First-principles data

At the HSE06 level, monoclinic UY2Na3Se6 [#12] shows a computed bandgap of 1.09 eV.
At the r2SCAN+rVV10 level, HfZr3N2 [Amm2] shows a computed bandgap of 0.00 eV.
At the r2SCAN+U level, rhombohedral NpAg6Cl12 [#148] shows a computed bandgap of 0.00 eV.
At the r²SCAN level, rhombohedral IrNiBa2O6 [#166] shows a computed bandgap of 0.30 eV.
At the r²SCAN level, LiScNiSi [F-43m] shows a computed bandgap of 0.81 eV.
At the HSE06 level, trigonal InMgLiCl6 [#163] shows a computed bandgap of 5.02 eV.
At the r2SCAN+rVV10 level, hexagonal PbCuHf [#194] (constrained to the HfCuSn lattice) shows a computed bandgap of 0.00 eV.
At the PBEsol level, hexagonal NiV5 [#194] (+3.6% [1-100]/[0001] shear strain) shows a computed bandgap of 0.00 eV.
At the HSE06 level, tetragonal NaPuS2O8 [#82] shows a computed bandgap of 3.55 eV.
According to r2SCAN+SOC, rhombohedral Zn2CuBa [#160] has a computed bandgap of 0.00 eV.
According to CAM-B3LYP, Ba3Er2P4S16 [Pbcn] (on the r2SCAN structure) (remark: 4f levels left out) has a computed bandgap of 6.34 eV.
According to HSE06, monoclinic NiZn2AsO6 [#15] has a computed bandgap of 2.63 eV.
At the r²SCAN level, monoclinic Nb2Ta9 [#12] shows a computed bandgap of 0.00 eV.
At the sX-LDA level, orthorhombic HgAg2GeSe2Te2 [#42] (uniaxial [100] strain of +3%) shows a computed bandgap of 0.23 eV.
According to HSE06, rhombohedral WVF6 [#148] has a computed bandgap of 1.20 eV.
At the r²SCAN level, orthorhombic Co2Fe2LaB [#35] shows a computed bandgap of 0.00 eV.